First-principles data

| formula | symmetry | functional | remark | result |
|---|---|---|---|---|
| Co3Zn4 | R-3m, #166 | HISS | - | total magnetization 5.61 μB per formula unit |
| silver chromium disulfide | R-3m, #166 | DFT-PBEsol | - | net magnetic moment 0.00 μB per formula unit |
| HfS4Sc2 | Cmmm, #65 | DFT-PBEsol | - | total magnetic moment 0.00 μB per formula unit |
| BaPd2Zn2 | Fddd, #70 | r2SCAN+rVV10 | - | net magnetic moment per f.u. 0.00 Bohr magnetons |
| Co4Ga7Y3 | Immm, #71 | DFT-r2SCAN | - | net moment 0.00 μB/formula unit |
| Al8NSb7 | F-43m, #216 | DFT-r2SCAN | - | total magnetization 0.00 μB per formula unit |
| Cd2ClP3 | C2/c, #15 | DFT-HSE06 | - | total spin moment per formula unit 0.00 μB |
| high-temperature hexagonal cesium copper trichloride | - | HSE03 | - | total spin moment per formula unit 1.0 μB |
| NaPt2Te | R-3m, #166 | DFT-r2SCAN | - | total magnetic moment 0.00 μB per formula unit |
| Sc2TcZn | P4/mmm, #123 | DFT-r2SCAN | - | magnetic moment per formula unit 0.00 μB |
| perovskite terbium chromite | - | DFT-PBE | 4f moments left out | total spin moment per formula unit 0.00 μB |
| GeScSe3 | Cmc21, #36 | DFT-r2SCAN | - | magnetic moment 0.00 μB/formula unit |
| CuBSeS | I212121 | DFT-r2SCAN | - | magnetic moment 0.00 μB/formula unit |
| copper ferrite | P4122, #91 | DFT-r2SCAN | - | total spin moment 1.00 μB per formula unit |
| FeGaO3 | C2/m | r2SCAN+U | - | magnetic moment per formula unit 0.00 μB |
| AgO4PtRh | P2/m, #10 | DFT-r2SCAN | - | magnetic moment 0.00 μB/formula unit |
| CdIn2GeN4 | I-42m | DFT-r2SCAN | - | magnetic moment per formula unit 0.00 μB |
| EuLaO8PV | I-4m2, #119 | DFT-HSE06 | another spin order may be lower | total magnetic moment 6.0 μB per formula unit |
| AgP2Te6V | P1, #1 | r2SCAN+rVV10 | the magnetic order is undecided | net moment per formula unit 2.0 μB |
| Bi2S2Se | Pnma, #62 | r2SCAN+rVV10 | - | magnetic moment per formula unit 0.00 μB |
| Li3O12SnV4 | P1, #1 | r2SCAN+U | - | net magnetic moment 3.0 μB per formula unit |
| Co3Ge3Ti2W | Amm2, #38 | DFT (LDA) | - | magnetic moment 0.00 μB/formula unit |
| AlCu2FeO5 | Cc, #9 | r2SCAN+U | - | total magnetic moment 0.00 μB/formula unit |
| GdCrO3 | Pnma | BEEF-vdW | the magnetic order is undecided | total magnetic moment 0.00 μB/formula unit |
| tin selenide | P21/m, #11 | DFT-r2SCAN | - | net moment 0.00 μB/formula unit |
| KNa4CrO4 | Pmn21 | PBE+U | another spin order may be lower | total spin moment 3.0 μB per formula unit |
| MgNbMn4 | F-43m | DFT-r2SCAN | - | net moment 0.00 μB/formula unit |
| BiZr5 | P-62m, #189 | DFT-r2SCAN | the magnetic order is undecided | net magnetic moment per f.u. 0.1 Bohr magnetons |
| As4Pd4Sr3 | Immm, #71 | r2SCAN+rVV10 | - | total spin moment 0.00 μB per formula unit |
| MgIn2Te4 | I-4 | r2SCAN+rVV10 | - | total magnetic moment per formula unit 0.00 μB |
| CoFe2Mn3 | Cmm2, #35 | DFT-r2SCAN | doubtful: it relaxed to a cell whose proportions differ from the given one's by over 8%; another spin order may be lower | net magnetic moment 18.29 μB/formula unit |
| CdCu2Nd2 | Immm, #71 | DFT-PBEsol | another spin order may be lower | total spin moment 7.45 μB/formula unit |